{"compound": "In4BiSb3", "space_group": "P-43m", "method": "CAM-B3LYP", "unit cell volume [Å³]": 282.4, "number of atoms in the cell": 8, "volume per atom [Å³]": 35.29}
{"compound": "Ga2NP", "space_group": "R3m", "method": "DFT-PBE", "unit cell volume (hexagonal axes, 12 atoms) [Å³]": 193.9}
{"compound": "NiCo2O6", "space_group": "P-31m", "method": "DFT-r2SCAN", "unit cell volume [Å³]": 92.07, "number of formula units Z": 1, "volume per atom [Å³]": 10.23}
{"compound": "Ga3NO3", "space_group": "P63/m", "method": "DFT-PBEsol", "unit cell volume [Å³]": 182.9, "number of formula units Z": 2}
{"compound": "CdMgHg2S3Se", "space_group": "Pm", "method": "MS2", "unit cell volume (8 atoms) [Å³]": 206.1, "volume per atom [Å³]": 25.76}
{"compound": "LaAc3Fe4O12", "space_group": "P42/mmc", "method": "r2SCAN+U", "unit cell volume (Z = 2) [Å³]": 502.0}
{"compound": "ordered Ta0.8Nb0.2C", "space_group": "R-3m", "method": "DFT-r2SCAN", "unit cell volume (hexagonal axes) [Å³]": 333.6, "number of atoms in the cell": 30, "volume per atom [Å³]": 11.12}
{"compound": "Y3Ru2Au", "space_group": "P4/mmm", "method": "DFT-r2SCAN", "unit cell volume (6 atoms) [Å³]": 124.1}
{"compound": "Fe2PdCl8", "space_group": "C2/m", "method": "r2SCAN+U+rVV10", "unit cell volume (22 atoms) [Å³]": 573.1}
{"compound": "Bi4ZnO9", "space_group": "P2/c", "method": "DFT-r2SCAN", "unit cell volume [Å³]": 403.2, "number of atoms in the cell": 28}
{"compound": "Y2TaNbSn2", "space_group": "P-4m2", "method": "HISS", "unit cell volume (6 atoms) [Å³]": 142.1}
{"compound": "HgPbS2", "space_group": "P-4m2", "method": "MACE-MPA-0 (machine-learned potential)", "unit cell volume (4 atoms) [Å³]": 126.4}